Simulation summary

At the r2SCAN level, IrPd2Zn3 (P4/mmm) shows a rigidity modulus of 63.4 GPa, an elastic modulus of 170 GPa, a Poisson's ratio σ of 0.34, a D_calc of 12.1 g/cm³, an incompressibility K of 181 GPa and a universal anisotropy of 2.0.
According to r2SCAN+D4, wurtzite-derived zinc silicon nitride has a magnetic moment per atom of 0.0 μB per atom.